## triclinic Ni9O10 (space group P-1)
r2SCAN+U results
distance to the next valence band of its spin: 0.12 eV

## BaPt2Bi2 (space group I4/mmm)
r2SCAN+rVV10 results
interband ε2 (0.5 eV): 83
interband ε2 (0.75 eV): 53
interband ε2 (1 eV): 28
interband ε2 (1.25 eV): 20
interband ε2 (1.5 eV): 14
interband ε2 (2 eV): 10

## trigonal BaGe4O9 (space group P321), V_Ba migration, ion charge: 2, path: the easiest
HSE06 on a learned potential's paths results
migration barrier: 1.07 eV

## CsDyMo2O8 (space group P2/c), at 600 K
r²SCAN results
lattice thermal conductivity: 0.83 W/(m K)
isotopically pure lattice thermal conductivity: 0.83 W/(m K)
lattice thermal conductivity in 100 nm grains: 0.82 W/(m K)
lattice thermal diffusivity: 0.35 mm²/s
isochoric heat capacity: 2.35 MJ/(m³ K)
heat capacity weighted anharmonic linewidth percent of frequency: 7.7

## orthorhombic In2Ga3As3S3 (space group Pmm2)
HSE06 + spin-orbit coupling results
undoped conductivity over relaxation time (900 K): 0.00011 ×10¹⁸ per Ω m s

## monoclinic CdSnAs2 (space group Cm), constrained to the HgSnAs2 lattice
MS-B86bl results
density of states within about 0.2 eV of the Fermi level: 0.163 states/eV per atom
mean Fermi velocity: 3.495 10⁵ m/s

## tetragonal PF5 (space group I4/m)
r2SCAN+rVV10 results
bulk over shear modulus: 1.40
longitudinal sound speed: 4.07 km/s
transverse sound speed: 2.46 km/s
mean sound speed: 2.72 km/s
Debye temperature: 362 K
minimum lattice thermal conductivity: 1.0 W/(m K)

## rhombohedral NaCu3Te2 (space group R-3m)
r²SCAN results
largest Pockels coefficient: 0.00 pm/V
largest n3r: 0.00 pm/V
largest n3r over the permittivity along the field: 0.00 pm/V